Computed values

Formula & Space group & Method & Convex hull distance ΔE_hull [meV/atom] & Cohesive energy of the solid [eV atom⁻¹] & ρ_calc [g/cm³] \\
\hline
RbLiU2Se5 & #140 & r2SCAN+rVV10 & 1 & 4.66 & 6.89 \\
Ca3Be6(B3O10)(BO3)2F & P63/m & r2SCAN & 0.0 & 6.45 & 3.10 \\